formula  symmetry  functional  result
GaZn4Mg  F-43m  DFT (r2SCAN)  electron occupation of the 3d subshell per zinc atom 10; DOS-weighted average of E − EF over occupied Zn 3d states -8.09 eV; electron occupation of the 4s subshell per gallium atom 1.8; DOS-weighted average of E − EF over occupied Ga 4s states -6.01 eV; electron occupation of the 4p subshell per gallium atom 3.2; DOS-weighted average of E − EF over occupied Ga 4p states -3.75 eV
InFe3Ge2  P6/mmm  DFT (r2SCAN)  electron occupation of the 4s subshell per germanium atom 1.5; DOS-weighted average of E − EF over occupied Ge 4s states -9.15 eV; electron occupation of the 4p subshell per germanium atom 2.9; DOS-weighted average of E − EF over occupied Ge 4p states -3.81 eV
La2Mg4CoPd  Amm2  DFT (r2SCAN)  electron occupation of the 4d subshell per palladium atom 9.4; DOS-weighted average of E − EF over occupied Pd 4d states -3.43 eV
Ru6Zr5Hf  Immm  DFT (r2SCAN)  electron occupation of the 5d subshell per hafnium atom 2.8; DOS-weighted average of E − EF over occupied Hf 5d states -3.01 eV; electron occupation of the 4d subshell per zirconium atom 2.9; DOS-weighted average of E − EF over occupied Zr 4d states -3.00 eV; electron occupation of the 4d subshell per ruthenium atom 7.4; DOS-weighted average of E − EF over occupied Ru 4d states -2.84 eV